Formula  Symmetry  Method  Result
rhombohedral NiCo₃Te₈  R3̄, rhombohedral  PET-OMat-S (machine-learned potential)  shear modulus (VRH average) 45.67 GPa; Young's modulus (Voigt–Reuss–Hill average) 115.7 GPa; highest Gamma-point phonon wavenumber of the calculated cell 201.8 cm⁻¹; NiTe₂–CoTe₂ mixing energy (Pa3̄ endmembers as reference) 1.861 meV per atom; ν (Hill average) 0.267; longitudinal acoustic velocity (polycrystalline average) 4.195 km s⁻¹
monoclinic TiAl₂CaO₆  C2/c, monoclinic  r2SCAN  effective mass of electrons 25.00 m_e
orthorhombic Ga₂NiY  Cmcm, orthorhombic  r2SCAN  unscreened plasma frequency 4.0 eV; rms Fermi velocity 0.55 ×10⁶ m/s; spin-summed density of states at the Fermi energy 0.34 per eV per atom; λ 0.29; electron-phonon coupling parameter for transport 0.31; median phonon energy weighted by α_tr²F(ω)/ω 15 meV
monoclinic In₃Zr₇  C2/m, monoclinic  r2SCAN  bulk resistivity times mean free path along the axis where the product is largest 23.5 ×10⁻¹⁶ Ω m²
monoclinic C₇H₈ClNO₃S  Cc, monoclinic  r²SCAN+rVV10 shifted to the HSE06 gap  refractive index at 589 nm normal to the ab plane 1.64; refractive index along the a axis at 589 nm 1.84; refractive index at 589 nm for light polarized along b 1.90
tetragonal In₅Ta₄Zn  P4/mmm, tetragonal  HSE06  calculated band gap 0.00 eV
hexagonal AlLuCO  P6₃mc, hexagonal  r2SCAN  hole eff. mass (ab plane) 0.65 m_e; hole eff. mass (c direction) 3.4 m_e
Ti2CoNi9  P4/mmm  r2SCAN  width of the hyperbolic region 0.00 eV; absorptive part ε2 of the interband dielectric function averaged from 800 to 2500 nm 51
BaGd2S4  Pnma  r²SCAN+rVV10 shifted to the HSE06 gap  refractive index along the a axis at 589 nm 2.47; refractive index at 589 nm for light polarized along b 2.53; n (E ∥ c, λ = 589 nm) 2.52
tetragonal Pt₂Mg₉Sr  I4₁/amd, tetragonal  r2SCAN  ωp 3.34 eV; root mean square (RMS) electron velocity on the Fermi surface 3.97 ×10⁵ m/s; resistivity–mean free path product (ρλ) 19.1 ×10⁻¹⁶ Ω m²; minimum plasma energy ħω_p 3.08 eV; maximum plasma energy ħω_p 3.47 eV; ρ × λ (best axis) 17.8 ×10⁻¹⁶ Ω m²
cubic Cu₆Ag₄F₁₉  I23, cubic  r2SCAN  distance to the convex hull 42 meV per atom; E_coh 3.38 eV per atom; ρ 5.12 g/cc
trigonal CoMgTeO₆  P3̄1c, trigonal  r²SCAN+U shifted to the HSE06 gap  zero-frequency electronic refractive index 2.24; high-frequency dielectric constant ε∞ 5.01; n(589 nm) 2.41; long-wavelength birefringence 0.248; birefringence Δn at 589 nm 0.314; absorption threshold for vertical transitions at α = 1 μm⁻¹ 2.68 eV